Simulation summary

Within DFT-LDA, alpha-NaFeO2-type HfSrN2 is found to have a cell volume V (hexagonal axes, 12 atoms) of 164.0 Å³.
Within MACE-MPA-0 (machine-learned potential), cubic InFeMnV [F-43m, #216] is found to have a cell volume V of 229.3 Å³ and a number of atoms in the cell of 16.
Within SCAN, cubic SnPdYLi [F-43m, #216] is found to have a cell volume V (Z = 4) of 298.9 Å³.
Within r2SCAN+rVV10, triclinic KSb2Se4 [P-1, #2] is found to have a cell volume V of 408.0 Å³ and a number of formula units Z of 2.
Within r²SCAN, tetragonal Sn4Pd15Zr [P4/mmm, #123] is found to have a cell volume V (20 atoms) of 320.4 Å³ and a volume per atom of 16.02 Å³.
orthorhombic In5Gd3 [Cmcm, #63] was studied in r²SCAN, where its cell volume V (32 atoms) equals 842.2 Å³.
Within GGA-PBEsol, berthierite (FeSb2S4) is found to have a cell volume V (Z = 4) of 529.5 Å³.
Sn2Pb4C3Ge3 [P3m1] was studied in r²SCAN, where its cell volume V (12 atoms) equals 284.7 Å³ and its volume per atom equals 23.73 Å³.
Within r2SCAN+rVV10, monoclinic Sc3BiTe6 [Pm, #6] is found to have a cell volume V (Z = 1) of 318.5 Å³.
SrCaMgAs2 [Cmc21] was studied in HISS, where its cell volume V equals 533.6 Å³ and its number of formula units Z equals 4.
Within GGA-PBEsol, triclinic Ti2Hf2Mg4P3N5 [P1, #1] is found to have a cell volume V of 228.7 Å³, a number of formula units Z of 1 and a volume per atom of 14.29 Å³.
orthorhombic Ga3Co6Nb2Ta [Immm, #71] was studied in HSE, where its cell volume V (24 atoms) equals 316.3 Å³.
triclinic CoAgPO4 [P-1, #2] was studied in r2SCAN+U, where its cell volume V equals 327.9 Å³ and its number of atoms in the cell equals 28.
cubic RhLiAgNaH6 [F-43m, #216] was studied in r²SCAN, where its cell volume V equals 355.9 Å³, its number of atoms in the cell equals 40 and its volume per atom equals 8.897 Å³.
Within PET-OMAD-S (machine-learned potential), hexagonal In2AlAs3 [P6_322, #182] is found to have a cell volume V (12 atoms) of 258.4 Å³.
Mg6S3SeTe2 [Cm] was studied in GGA-PBEsol, where its cell volume V equals 632.2 Å³ and its number of atoms in the cell equals 24.
orthorhombic tridymite (SiO2) [C222_1, #20] was studied in GGA-PBEsol, where its cell volume V (24 atoms) equals 369.2 Å³.
monoclinic PdNiCo6Fe [Cm, #8] was studied in EAM (force field), where its cell volume V equals 209.9 Å³ and its number of formula units Z equals 2.
Within HSE, trigonal CsGeSbI6 [P-31m, #162] is found to have a cell volume V of 882.2 Å³ and a number of formula units Z of 2.
Within r²SCAN, cubic Ir4YLa [F-43m, #216] is found to have a cell volume V of 443.6 Å³, a number of atoms in the cell of 24 and a volume per atom of 18.48 Å³.
tetragonal AlVTa2N2 [P4/nmm, #129] was studied in PET-MAD-S 1.6 (machine-learned potential), where its cell volume V (Z = 2) equals 141.5 Å³.
Within SevenNet-l3i5 (machine-learned potential), tetragonal AgTh2 [I4/mcm, #140] is found to have a cell volume V (Z = 4) of 339.8 Å³ and a volume per atom of 28.31 Å³.
cubic YSe [F-43m, #216] was studied in SevenNet-l3i5 (machine-learned potential), where its cell volume V (Z = 4) equals 266.6 Å³.
rhombohedral Y3Ga2N5 [R3m, #160] was studied in GGA-PBEsol, where its cell volume V (hexagonal axes) equals 458.4 Å³, its number of atoms in the cell equals 30 and its volume per atom equals 15.28 Å³.
monoclinic AgCaSr [C2/m, #12] was studied in GGA-PBEsol, where its cell volume V (12 atoms) equals 402.8 Å³.
Within DFT-LDA, tetragonal ZnAgAsO4 [I-4, #82] is found to have a cell volume V (Z = 2) of 193.6 Å³ and a volume per atom of 13.83 Å³.
Within MACE-MPA-0+D3(BJ) (machine-learned potential), monoclinic ordered Hf0.25Ti0.75O2 [C2/m, #12] is found to have a cell volume V of 263.4 Å³ and a number of atoms in the cell of 24.
Within r²SCAN, monoclinic CrW2MoTa2N6 [C2/m, #12] is found to have a cell volume V (24 atoms) of 240.9 Å³.
orthorhombic Y2PICl2 [Pmmm, #47] was studied in GGA-PBEsol, where its cell volume V (6 atoms) equals 169.6 Å³ and its volume per atom equals 28.26 Å³.
Within r²SCAN, rhombohedral CdMg6O7 [R-3m, #166] is found to have a cell volume V (hexagonal axes) of 411.1 Å³, a number of formula units Z of 3 and a volume per atom of 9.788 Å³.
Within r2SCAN+rVV10, triclinic TlSbH2Cl8 [P-1, #2] is found to have a cell volume V (12 atoms) of 314.0 Å³.
hexagonal Mo3Ta4 [P6/mmm, #191] was studied in HSE, where its cell volume V (7 atoms) equals 121.4 Å³ and its volume per atom equals 17.35 Å³.